DFT results

Cu5Ta in No. 189 by PBEsol => reflectance at 589 nm 53.69 %, optical constant n at 589 nm 3.491, extinction coefficient at 589 nm 3.160, extinction coefficient at 193 nm 1.742
Ni2USi2 in No. 139 by r2SCAN (remark: doubtful) => reflectance at 589 nm 47.72 %, optical constant n at 589 nm 2.768, extinction coefficient at 589 nm 2.642, optical constant n at 193 nm 2.353, extinction coefficient at 193 nm 2.007
Zn2Ir2VTiMg2 in No. 31, (2,2) superlattice by PBEsol => reflectance at 589 nm 59.33 %, optical constant n at 589 nm 2.807, extinction coefficient at 589 nm 3.621, optical constant n at 193 nm 1.315, extinction coefficient at 193 nm 1.994
RuCu2Br6 in No. 148 by rev-vdW-DF2 => reflectance at 589 nm 21.10 %, optical constant n at 589 nm 2.354, extinction coefficient at 589 nm 0.827, optical constant n at 193 nm 2.193, extinction coefficient at 193 nm 1.124